Within r²SCAN, rhombohedral SrCaBr₂ [#166] is found to have a volume of 40.4 Å³/atom. monoclinic NaLaCoWO₆ [#4] was studied in r2SCAN+U, where its quadrupole coupling size (La) equals 54.0 MHz, its highest NQR line (La) equals 11.6 MHz, its field gradient Vzz (Co) equals 9.92 ×10²¹ V/m², its field gradient's asymmetry (Co) equals 0.12, its quadrupole coupling size (Co) equals 101 MHz and its highest NQR line (Co) equals 21.6 MHz. Within HSE06 with spin–orbit coupling, electrons in K4P3 [Cmcm] is found to have a Seebeck coefficient at 900 K (doping 1e+18 per cm³) of 0 μV/K, a Seebeck coefficient at 900 K (doping 1e+19 per cm³) of 0 μV/K, a Seebeck coefficient at 900 K (doping 1e+20 per cm³) of 1 μV/K and a Seebeck coefficient at 900 K (doping 1e+21 per cm³) of 9 μV/K. Within r2SCAN+D3(BJ), Ge2Te3Se [Cm] is found to have a volume of 34.0 Å³/atom. Within r²SCAN, orthorhombic V₆Mo₅Sn [#71] is found to have a states at Fermi level with spin-orbit coupling of 0.70 per eV per atom. trigonal BaMgGa₂Sn₂ [#164] was studied in r²SCAN, where its permittivity at 633 nm (ε1) equals -1.5 and its permittivity at 633 nm (ε2) equals 30. Electrons in Ga2AlN3 [Imm2] was studied in r2SCAN with spin–orbit coupling, where its Seebeck coefficient at 600 K (doping 1e+18 per cm³) equals -396 μV/K, its Seebeck coefficient at 600 K (doping 1e+19 per cm³) equals -206 μV/K and its Seebeck coefficient at 600 K (doping 1e+20 per cm³) equals -68 μV/K. orthorhombic Cs₂Li₂HfTe₄ [#21] was studied in r2SCAN+rVV10, where its mean Bader charge (Cs) equals 0.79 e, its mean Bader charge (Li) equals 0.87 e, its mean Bader charge (Hf) equals 1.71 e and its mean Bader charge (Te) equals -1.26 e. Within r²SCAN, the (110) surface of BiInO4 [P2/c] (ending in 2 O over BiIn, from the bulk band edges) is found to have a surface electron affinity of 7.33 eV. Within r²SCAN, CeFe2Ge2 [I4/mmm] is found to have an absorption of a small sphere in water (400 to 700 nm) of 18 μm²/μm³ and an absorption of a small sphere in water (700 to 1350 nm) of 5.1 μm²/μm³. Within r²SCAN, Zr4SnC2S [P-6m2] is found to have a quadrupole coupling size (S) of 4.40 MHz and a highest NQR line (S) of 2.20 MHz. Within r2SCAN+D3(BJ), a sheet of SiSbTe3 [R-3] (4 layers) is found to have a cleavage energy of 0.32 J/m2.